Task: estimate the RPA@PBEsol result for cubic VSi$_2$ (vanadium silicide) (Fm-3m, No. 225) (remark: doubtful: it includes the strain energy of another functional's geometry).
Answer: energy relative to the P6422 structure 730.6 meV/atom